Simulation summary

[r2SCAN+rVV10] Cs2SnO12H6 in P-3: mean Bader basin volume (Cs) = 32.5 Å³, mean Bader basin volume (Sn) = 10.5 Å³, mean Bader basin volume (O) = 13.5 Å³, mean Bader basin volume (H) = 1.4 Å³
[r2SCAN] Ba7PtAg4 in Cm: mean Bader basin volume (Ba) = 36.7 Å³, mean Bader basin volume (Pt) = 44.3 Å³, mean Bader basin volume (Ag) = 50.7 Å³
[r2SCAN] PtCu2Al6 in Immm: mean Bader basin volume (Pt) = 38.0 Å³, mean Bader basin volume (Cu) = 28.1 Å³, mean Bader basin volume (Al) = 8.7 Å³
[r2SCAN+rVV10] TlAcSe2 in R-3m: mean Bader basin volume (Tl) = 33.0 Å³, mean Bader basin volume (Ac) = 26.1 Å³, mean Bader basin volume (Se) = 38.1 Å³
[r2SCAN] V6Au2CN in P4/mmm: mean Bader basin volume (V) = 9.9 Å³, mean Bader basin volume (Au) = 23.8 Å³, mean Bader basin volume (C) = 11.1 Å³, mean Bader basin volume (N) = 10.0 Å³
[r2SCAN+U] Ba10MnRu4O20 in I4/mmm: mean Bader basin volume (Ba) = 22.7 Å³, mean Bader basin volume (Mn) = 7.3 Å³, mean Bader basin volume (Ru) = 10.5 Å³, mean Bader basin volume (O) = 12.9 Å³
[r2SCAN] Th3Ge2 in P4/mbm: mean Bader basin volume (Th) = 27.3 Å³, mean Bader basin volume (Ge) = 25.6 Å³
[r2SCAN] Sr3IrGe3 in Cmcm: mean Bader basin volume (Sr) = 20.0 Å³, mean Bader basin volume (Ir) = 30.8 Å³, mean Bader basin volume (Ge) = 27.7 Å³
[r2SCAN] Sc9HfAl2 in P4/mmm: mean Bader basin volume (Sc) = 16.7 Å³, mean Bader basin volume (Hf) = 44.2 Å³, mean Bader basin volume (Al) = 37.0 Å³
[r2SCAN] Y6PSe2S3 in C2/m: mean Bader basin volume (Y) = 15.5 Å³, mean Bader basin volume (P) = 30.4 Å³, mean Bader basin volume (Se) = 31.0 Å³, mean Bader basin volume (S) = 27.5 Å³
[r2SCAN+rVV10] LaSe2 in P4bm: mean Bader basin volume (La) = 20.9 Å³, mean Bader basin volume (Se) = 28.4 Å³
[r2SCAN] Cs2Am(AsO4)2 in I4_1/amd: mean Bader basin volume (Cs) = 34.6 Å³, mean Bader basin volume (Am) = 15.6 Å³, mean Bader basin volume (As) = 8.1 Å³, mean Bader basin volume (O) = 16.3 Å³
[r2SCAN] YbAsO4 in I41/amd: mean Bader basin volume (Yb) = 11.6 Å³, mean Bader basin volume (As) = 7.6 Å³, mean Bader basin volume (O) = 14.2 Å³
[r2SCAN] BiWSbO6 in C2: mean Bader basin volume (Bi) = 19.0 Å³, mean Bader basin volume (W) = 9.1 Å³, mean Bader basin volume (Sb) = 18.4 Å³, mean Bader basin volume (O) = 13.4 Å³
[r2SCAN] Y2Zr3Ga4 in P2_1/c: mean Bader basin volume (Y) = 17.2 Å³, mean Bader basin volume (Zr) = 17.7 Å³, mean Bader basin volume (Ga) = 27.0 Å³
[r2SCAN+rVV10] La8Sb3AsTe4 in R-3m: mean Bader basin volume (La) = 24.5 Å³, mean Bader basin volume (Sb) = 43.5 Å³, mean Bader basin volume (As) = 37.6 Å³, mean Bader basin volume (Te) = 43.7 Å³
[r2SCAN] Mg8PtBi2 in C2/m: mean Bader basin volume (Mg) = 12.2 Å³, mean Bader basin volume (Pt) = 59.9 Å³, mean Bader basin volume (Bi) = 55.3 Å³
[r2SCAN+rVV10] MnTeS4 in P2/m: mean Bader basin volume (Mn) = 9.4 Å³, mean Bader basin volume (Te) = 19.0 Å³, mean Bader basin volume (S) = 24.7 Å³
[r2SCAN] ZrPt6Zn in P4/mmm: mean Bader basin volume (Zr) = 11.2 Å³, mean Bader basin volume (Pt) = 17.1 Å³, mean Bader basin volume (Zn) = 10.1 Å³
[r2SCAN+U] paramontroseite VO2: mean Bader basin volume (V) = 7.0 Å³, mean Bader basin volume (O) = 12.6 Å³
[r2SCAN+rVV10] C10H6Br4Cl2CuN2 in C2/c: mean Bader basin volume (Cu) = 12.3 Å³, mean Bader basin volume (C) = 10.1 Å³, mean Bader basin volume (N) = 12.3 Å³, mean Bader basin volume (H) = 5.7 Å³, mean Bader basin volume (Br) = 34.7 Å³, mean Bader basin volume (Cl) = 31.1 Å³
[r2SCAN] Li5Ba2As3 in Cmc2_1: mean Bader basin volume (Li) = 4.1 Å³, mean Bader basin volume (Ba) = 31.4 Å³, mean Bader basin volume (As) = 51.5 Å³
[r2SCAN] Zr6Fe7Al16 in Fm-3m: mean Bader basin volume (Zr) = 16.5 Å³, mean Bader basin volume (Fe) = 23.1 Å³, mean Bader basin volume (Al) = 11.8 Å³
[r2SCAN] Y2ScNi2 in C2/m: mean Bader basin volume (Y) = 19.0 Å³, mean Bader basin volume (Sc) = 13.7 Å³, mean Bader basin volume (Ni) = 26.8 Å³
[r2SCAN] Ta3Zn2N in P4132: mean Bader basin volume (Ta) = 15.1 Å³, mean Bader basin volume (Zn) = 14.4 Å³, mean Bader basin volume (N) = 9.9 Å³
[r2SCAN] Pu2H2TeSe in P-3m1: mean Bader basin volume (Pu) = 20.1 Å³, mean Bader basin volume (H) = 7.4 Å³, mean Bader basin volume (Te) = 32.9 Å³, mean Bader basin volume (Se) = 27.2 Å³
[r2SCAN] Sc2ZrN3 in P-3m1: mean Bader basin volume (Sc) = 8.8 Å³, mean Bader basin volume (Zr) = 11.1 Å³, mean Bader basin volume (N) = 13.6 Å³
[r2SCAN+rVV10] InOBr in Pmmn: mean Bader basin volume (In) = 13.3 Å³, mean Bader basin volume (O) = 13.9 Å³, mean Bader basin volume (Br) = 36.5 Å³
[r2SCAN] CaYAl6 in Pmm2: mean Bader basin volume (Ca) = 14.1 Å³, mean Bader basin volume (Y) = 17.4 Å³, mean Bader basin volume (Al) = 21.8 Å³
[r2SCAN+rVV10] BaU2Te5 in I4/mcm: mean Bader basin volume (Ba) = 27.7 Å³, mean Bader basin volume (U) = 21.9 Å³, mean Bader basin volume (Te) = 37.8 Å³
[r2SCAN] CaYAuSe3 in Pnma: mean Bader basin volume (Ca) = 14.4 Å³, mean Bader basin volume (Y) = 14.8 Å³, mean Bader basin volume (Au) = 22.3 Å³, mean Bader basin volume (Se) = 32.2 Å³
[r2SCAN] Ag3ZrF8 in Pm-3m: mean Bader basin volume (Ag) = 17.0 Å³, mean Bader basin volume (Zr) = 9.7 Å³, mean Bader basin volume (F) = 12.6 Å³